Simulation summary

C11H9NO2Se [P-1] was studied in DFT-HSE06, where its computed band gap equals 4.85 eV. quadruple perovskite Mn7LaO12 [C2/m] was studied in r2SCAN+U, where its density equals 5.65 g/cm³.